Simulation summary

## Sc2ZrRh3 (space group No. 65)
DFT (r2SCAN) results
K0: 153 GPa

## Y2ZnSe4 spinel
DFT (r2SCAN) results
K0: 61 GPa

## Ti3CO (space group P3112)
DFT (r2SCAN) results
K0: 187 GPa

## Gd3CoSn (space group No. 221)
PET-OMat-S (machine-learned potential) results
K0: 57 GPa